Calculated properties

Calculations on monoclinic Rb4Na3LiCa8I24 (Cm) with r²SCAN+rVV10 yield a magnetic moment of 0.00 μB per formula unit. With r²SCAN, we obtain for triclinic BaFe2GeSe6 (P1) a magnetic moment of 0.00 μB per formula unit. With r²SCAN, we obtain for orthorhombic Mg2Cu (Fddd) a magnetic moment of 0.00 μB per formula unit. Calculations on orthorhombic Li4AgCrCl8 (Cmmm) with r²SCAN+U (remark: the magnetic order is undecided) yield a magnetic moment of 3.00 μB per formula unit. Calculations on Fe6O5Cl8 (C2/m) with r²SCAN+U yield a magnetic moment of 0.00 μB per formula unit. With GGA-PBEsol, we obtain for Ag5CoSn2 (R3m) (remark: another spin order may be lower) a magnetic moment of 0.95 μB per formula unit. With r²SCAN, we obtain for cubic Ca16Ir (Im-3m) a magnetic moment of 0.00 μB per formula unit. With GGA-PBE, we obtain for cubic CoGe (cobalt monogermanide) (Pm-3m) a magnetic moment of 0.77 μB per formula unit.